Calculated properties

Calculations on β-acetonitrile (C2H3N) (Cmc21) with rVV10 yield a unit cell volume of 228.6 Å³ and a number of formula units Z of 4.
Calculations on monoclinic Cd6S5Se (Cm) with RPBE yield a unit cell volume of 668.9 Å³ and a number of formula units Z of 2.
Calculations on 2H delafossite copper aluminum oxide with AM05 yield a unit cell volume (8 atoms) of 79.65 Å³ and a volume per atom of 9.957 Å³.
Calculations on monoclinic GaZn7CdLiSe2S8 (P2_1) with r²SCAN yield a unit cell volume of 832.4 Å³, a number of atoms in the cell of 40 and a volume per atom of 20.81 Å³.
Calculations on orthorhombic AgRhBa2 (Amm2) with r²SCAN yield a unit cell volume (Z = 2) of 253.5 Å³.
Calculations on rhombohedral LuAsO3 (R3m) with LDA yield a unit cell volume (hexagonal axes) of 235.1 Å³ and a number of atoms in the cell of 15.
Calculations on trigonal CuAuBrI (P3m1) with PET-OMat-S (machine-learned potential) yield a unit cell volume of 115.5 Å³ and a number of atoms in the cell of 4.
Calculations on rhombohedral potassium hydrosulfide (R3m) with r²SCAN yield a unit cell volume (hexagonal axes, 9 atoms) of 208.1 Å³.
With r2SCAN+SOC, we obtain for Ta2Nb2Pt (Cm) a unit cell volume of 173.6 Å³ and a number of formula units Z of 2.
Calculations on monoclinic GaIn2Ag3Te6 (C2) with SevenNet-0 (machine-learned potential) yield a unit cell volume of 816.5 Å³ and a number of formula units Z of 2.
Calculations on orthorhombic PdMoB2 (Pnma) with GGA-PBEsol yield a unit cell volume of 167.6 Å³ and a number of atoms in the cell of 16.
With MACE-MPA-0 (machine-learned potential), we obtain for monoclinic SnGeSi2O8 (C2) a unit cell volume (24 atoms) of 402.1 Å³ and a volume per atom of 16.76 Å³.
With r²SCAN, we obtain for SrZnAl2Ge (I4mm) a unit cell volume of 205.4 Å³ and a number of formula units Z of 2.
Calculations on monoclinic ScYNa2Se4 (P2/m) with GGA-PBEsol yield a unit cell volume (Z = 1) of 189.7 Å³.
With PET-OMat-S (machine-learned potential), we obtain for TiTa3Nb2N6 (R32) a unit cell volume (hexagonal axes, Z = 3) of 382.9 Å³.
Calculations on monoclinic Al2Sc3BN6 (Cm) with PET-OMAD-S (machine-learned potential) yield a unit cell volume (Z = 2) of 286.3 Å³.
With PET-OMat-S (machine-learned potential), we obtain for K4BeP2 (R-3m) a unit cell volume (hexagonal axes, 21 atoms) of 686.9 Å³.
With r²SCAN, we obtain for tetragonal Al14ZnP16 (I-42m) a unit cell volume of 1250 Å³ and a number of formula units Z of 2.
With r²SCAN, we obtain for tetragonal Ni6TiSb (P4/mmm) a unit cell volume (Z = 1) of 95.84 Å³ and a volume per atom of 11.98 Å³.
Calculations on Hf2PtNiGe2 (R3m) with HSE yield a unit cell volume (hexagonal axes) of 322.0 Å³ and a number of atoms in the cell of 18.
With r²SCAN, we obtain for rhombohedral Mg2H13B3 (R32) a unit cell volume (hexagonal axes, Z = 3) of 826.2 Å³ and a volume per atom of 15.30 Å³.
With r²SCAN, we obtain for orthorhombic GaGe2Si4As (Pmm2) a unit cell volume of 171.3 Å³, a number of formula units Z of 1 and a volume per atom of 21.41 Å³.
With PET-MAD-S 1.6 (machine-learned potential), we obtain for monoclinic In3GaN4 (Pm) a unit cell volume of 115.5 Å³, a number of formula units Z of 1 and a volume per atom of 14.44 Å³.
Calculations on monoclinic Rh3La2C2 (Cm) with r²SCAN yield a unit cell volume (Z = 2) of 251.7 Å³.
With r2SCAN+rVV10, we obtain for tetragonal Zn3Zr2Ti (P4/mmm) a unit cell volume (6 atoms) of 102.6 Å³.
Calculations on tetragonal CoCr2B2 (P4/mbm) with GGA-PBEsol yield a unit cell volume (10 atoms) of 84.71 Å³.
With r²SCAN, we obtain for monoclinic Ag3Pd2Ca2 (C2/m) a unit cell volume of 290.1 Å³ and a number of atoms in the cell of 14.
With r2SCAN+rVV10, we obtain for orthorhombic AuBaF (Cmcm) a unit cell volume of 286.7 Å³ and a number of formula units Z of 4.
Calculations on YPtAl2 (Cmcm) with r²SCAN yield a unit cell volume (Z = 4) of 304.5 Å³ and a volume per atom of 19.03 Å³.
With PET-MAD-S 1.6 (machine-learned potential), we obtain for orthorhombic aluminum niobate (Imm2) a unit cell volume (12 atoms) of 199.2 Å³.
With PET-OMat-S (machine-learned potential), we obtain for Rh3Co4Ti (Pmm2) a unit cell volume (Z = 1) of 101.6 Å³ and a volume per atom of 12.70 Å³.
Calculations on monoclinic Ir2SbAsTe2 (Pm) with HISS yield a unit cell volume (Z = 1) of 128.3 Å³ and a volume per atom of 21.39 Å³.